Compound & Space group & Method & Result \\
\hline
Ni8Zn5HgGe2 & Cmmm & PBEsol & unit cell volume (32 atoms) 388.1 Å³ \\
ordered Sn0.5Si0.5HfO4 & Cmmm, No. 65 & r²SCAN & unit cell volume 268.2 Å³; number of atoms in the cell 24 \\
AlB5N5P & P3m1, No. 156 & GFN1-xTB (tight binding) & unit cell volume 124.9 Å³; number of formula units Z 1 \\
SiGe9 & Imm2 & GFN1-xTB (tight binding) & unit cell volume 482.3 Å³; number of atoms in the cell 20 \\
MgAgP & F-43m, No. 216 & r²SCAN & unit cell volume (Z = 4) 224.0 Å³ \\
Ga5PAs2Sb2 & R3m, No. 160 & PBEsol & unit cell volume (hexagonal axes) 733.1 Å³; number of formula units Z 3 \\
TaMoGe2Si2 & C2/m, No. 12 & r²SCAN+SOC & unit cell volume 176.9 Å³; number of formula units Z 2; volume per atom 14.74 Å³ \\
NaP3O4Br2 & Amm2 & MACE-MPA-0 (machine-learned potential) & unit cell volume 301.9 Å³; number of formula units Z 2 \\